Calculated properties

Within r2SCAN+rVV10, K2SmBiSe4 [P2/m] is found to have a cell volume per atom of 29.8 A^3/atom.